Calculated properties

| Formula | Space group | Method | λ at the reflectance dip [nm] | Reflectivity at the dip wavelength [%] |
|---|---|---|---|---|
| Au2Ca | P6/mmm | r²SCAN | 410 | 35 |
| Ga2LaZn2 | P4/nmm | r²SCAN | 470 | 54 |